DFT results

[HSE06] BaCu₃O₄ (space group Cmmm, No. 65), Cu 2p3/2 core level: VBM-referenced binding energy (BE) = 929.83 eV
[r2SCAN] Pt₆GaAl (space group P4/mmm, No. 123): mean atoms-in-molecules (AIM) charge on Pt = -0.53 e, mean atoms-in-molecules (AIM) charge on Ga = 0.97 e, mean atoms-in-molecules (AIM) charge on Al = 2.20 e
[HSE06+D3] C₂H₆Hg (space group P2₁/c, No. 14), pressure: 2 GPa: computed minimum direct band gap = 5.094 eV, hole effective mass (harmonic mean over directions) = 1.619 mₑ
[r2SCAN] EuFe₂P₂ (space group I4/mmm, No. 139): electronic density of states at the Fermi level N(EF) = 0.25 per eV per atom
[r2SCAN+SOC] MgZnSnSe₄ (space group I-4, No. 82), p-type carriers: 300 K Seebeck coefficient when doped to 1e+18 carriers per cubic centimeter = 503 μV/K, 300 K Seebeck coefficient when doped to 1e+19 carriers per cubic centimeter = 315 μV/K, 300 K Seebeck coefficient when doped to 1e+20 carriers per cubic centimeter = 165 μV/K, 300 K Seebeck coefficient when doped to 1e+21 carriers per cubic centimeter = 65 μV/K
[r2SCAN] VCr₂C (space group Cmcm, No. 63): linear strain along a (%) per 1% increase in volume = 0.32, Δb/b (%) per 1% ΔV/V = 0.38, % change in c per 1% change in cell volume = 0.30
[r2SCAN+rVV10] InGeSb (space group Pnma, No. 62): bulk modulus B = 50 GPa
[r2SCAN] Sr₂PdCuN (space group P4/mmm, No. 123): cell volume per atom = 20.7 A^3/atom
[r2SCAN+rVV10] melt-quenched amorphous 69.5ZrO₂·23.5TiO₂·7Bi₂O₃ (remark: a learned potential made the glass): material density = 5.70 g/cm^3
[r2SCAN] MnPd₃Sn (space group C2/c, No. 15): closest Mn–Pd contact distance = 2.66 Å, closest Pd–Sn contact distance = 2.68 Å
[HSE06] orthorhombic-I hafnium oxide (space group Pbca, No. 61), interstitial Hf: ε(4+/5+) − Ev = 0.31 eV, Ec − ε(4+/5+) = 5.66 eV, ε(3+/4+) − Ev = 3.69 eV, Ec − ε(3+/4+) = 2.28 eV, ε(0/+) − Ev = 4.48 eV, donor ionization energy (0/+) = 1.49 eV
[r2SCAN] A15 Mo₃Ir(111) surface, a half layer of Ir termination above 3 Mo: work function φ = 4.27 eV
[r2SCAN+SOC] K₃TeF (space group Pm-3m, No. 221): spin-orbit split-off energy = 0.70 eV, spin splitting of the valence band = 0.00 meV, VB spin-splitting coefficient α = 0.00 eV Å, energy separation of the spin-split conduction bands = 0.00 meV, CB spin-splitting coefficient α = 0.00 eV Å
[r2SCAN+rVV10] SrSe2 (space group I4/mcm): one-dimensional rms displacement of Sr atoms at 0 K = 0.044 Å, one-dimensional rms displacement of Se atoms at 0 K = 0.046 Å
[M06-HF] sodium hydrogen selenide (NaHSe) (space group Ama2, No. 40): computed VBM–CBM gap = 8.18 eV
[HSE06] Co₃O₂F₄ (space group P-1, No. 2): maximum absolute site-projected moment within Co spheres = 2.96 μ_B, maximum absolute site-projected moment within O spheres = 0.21 μ_B